Crystal & Space group & Functional & Result \\
\hline
cubic perovskite BaMoO3 & Pm-3m & DFT-PBE & cell volume 66.92 Å³; number of atoms in the cell 5 \\
YZr4Ir5 & P4/mmm & DFT-r2SCAN & cell volume 184.1 Å³; number of atoms in the cell 10; volume per atom 18.41 Å³ \\
hexagonal WMoO$_6$ & P6/mmm & PET-OMAD-S (machine-learned potential) & cell volume 359.7 Å³; number of atoms in the cell 24; volume per atom 14.99 Å³ \\
TiAg2 & P6/mmm & DFT-PBEsol & cell volume (3 atoms) 49.41 Å³ \\